Computed values

Formula; Symmetry; Functional; Result
intermetallic MoRe3; Pmm2; PBEsol; volume of the conventional unit cell (4 atoms) 59.14 Å³
thallium vanadium chromium fluoride TlV2CrF11; C2/m; PBE+U; "volume of the conventional unit cell (30 atoms) 419.7 Å³; volume per atom 13.99 Å³"
hafnium titanium carbide HfTi2C; Cmmm; PET-OMat-S (machine-learned potential); "volume of the conventional unit cell 126.0 Å³; number of atoms in the cell 8"
cobalt nickel gold telluride Co3Ni2AuTe2; P3m1; r2SCAN; "volume of the conventional unit cell 142.6 Å³; number of formula units Z 1"